Simulation summary

C40 tantalum digermanide (11-21) surface / RPBE (remark: on (11−21), nearest to Ta) / barrier to splitting gaseous N2 in RPBE: 1.07 eV / barrier to splitting adsorbed N2 in RPBE: 1.75 eV / transition-state energy for splitting N2 in RPBE: 1.07 eV